Computed values

Formula & Space group & Case & Functional & Result \\
\hline
R-3m Ba2NF(10-14) on P-4m2 InGaAs2(001) [zincblende (100)], fit 2 & - & - & r2SCAN+rVV10 with HSE06 band edges & valence offset (film less substrate) -0.176 eV; conduction offset (film less substrate) 1.10 eV \\
Cs2CeBr2Cl4 & #139 & - & r2SCAN+rVV10 & band centre from the valence band top (filled shells, Br 4p) -0.80 eV; electrons per atom (filled shells, Cl 3p) 5.4; band centre from the valence band top (filled shells, Cl 3p) -1.39 eV \\
RbAg2HfF8 & #12 & - & DFT-r2SCAN & mean electron effective mass 15.00 electron masses \\
SrNb0.5V0.5O3 & #221 & random alloy & r2SCAN+U & mixing energy -100.3 meV/atom; interaction parameter -2.007 eV per shared site; net spin moment 0.20 μB/atom; density 5.52 g/cm³; volume above Vegard's law 2.0 % \\
Rb3PaPu2Te6 & #12 & - & DFT-HSE06 & calculated band gap 0.5 eV \\
Au2InGaO4 & #187 & - & DFT-PBEsol & lowest optical phonon at the zone centre (negative if imaginary) 20.78 cm⁻¹ \\
C8H8K2O8Zn & #15 & - & r2SCAN+rVV10 & electrons per atom (filled shells, C 2p) 2.5; band centre from the valence band top (filled shells, C 2p) -4.96 eV; electrons per atom (filled shells, O 2p) 4.8; band centre from the valence band top (filled shells, O 2p) -2.85 eV \\
Ag16Hg8Ge7ReO32 & #1 & - & DFT-r2SCAN & density 7.68 g/cm³; energy above competing phases 81 meV/atom; cohesive energy 3.54 eV/atom; states at Fermi level 0.11 per eV per atom \\